Simulation summary

- Ag4Nb [I4/m], using the NbPd4 cell parameters: MACE-MPA-0 (machine-learned potential) lowest q = 0 optical phonon frequency ν_opt (minus sign if imaginary) 139.5 cm^-1
- CdPt2Ru [P4/mmm]: DFT (PBEsol) (remark: without LO-TO splitting) maximum zone-center phonon frequency (no LO-TO splitting) 216 cm^-1
- L12 Pt3In [Pm-3m], Fe substituting for Pt, 1 in 24: SevenNet-l3i5 (machine-learned potential) substitutional energy 0.27 eV
- Ga2Ba3As4 [C2/m]: r²SCAN+rVV10 Ba-5d N(EF) per eV per Ba atom 0.022, Ga-4s N(EF) per eV per Ga atom 0.036, Ga-4p N(EF) per eV per Ga atom 0.035, As-4s N(EF) per eV per As atom 0.003, As-4p N(EF) per eV per As atom 0.044